Simulation summary

With HSE06+D3(BJ), we obtain for SeTa₂ (space group P4/nmm) (-2.4% uniaxial strain along [110]) a lowest optical phonon at the zone centre (negative if imaginary) of 69.50 cm⁻¹.
Calculations on BaSnS3 (space group Pnma) with r2SCAN+rVV10 yield a shear modulus of 30 GPa and a Young's modulus of 76 GPa.
Calculations on In₂SSe₅Y₂ (space group Cm) (-3% uniaxial strain along [001]) with vdW-DF-cx yield a computed band gap of 0.33 eV.
Calculations on CrSb₂ (space group Pnnm) with AM05 yield an energy of formation of 0.09 eV per atom.
With r2SCAN+U, we obtain for CrMn₃O₆ (space group R3̄) (at 300 K) a lattice thermal conductivity of 7.4 W/(m K), an isotopically pure lattice thermal conductivity of 7.4 W/(m K), a lattice thermal conductivity in 100 nm grains of 4.4 W/(m K), a lattice thermal diffusivity of 2.4 mm²/s, an isochoric heat capacity of 3.06 MJ/(m³ K) and a heat capacity weighted anharmonic linewidth percent of frequency of 1.8.
With r²SCAN, we obtain for SSe₂Zr₂ (space group C2/m) a nearest neighbours (Zr–S) of 2.57 Å and a nearest neighbours (Zr–Se) of 2.67 Å.
With r2SCAN+rVV10, we obtain for BaLa₅Te₈ (space group I4̄) a field gradient Vzz (Ba) of 2.86 ×10²¹ V/m², a field gradient's asymmetry (Ba) of 0.00, a quadrupole coupling size (Ba) of 16.3 MHz and a highest NQR line (Ba) of 8.15 MHz.
Calculations on InAl3SbAs3 (space group P3m1) (on the lattice of GaAl3SbAs3) with r²SCAN yield an elastic constant C33 of 161.3 GPa, an elastic constant C44 of 28.08 GPa, a Poisson's ratio (Hill average) of 0.309, a longitudinal speed of sound in a polycrystal of 5.296 km/s, a transverse speed of sound in a polycrystal of 2.784 km/s and an elastic Debye temperature of 319.3 K.